First-principles data

[r2SCAN] RbK₂HoV₂O₈ (space group P3̄m1, no. 164): volume of the conventional unit cell = 231.3 Å³, number of formula units Z = 1, volume per atom = 16.52 Å³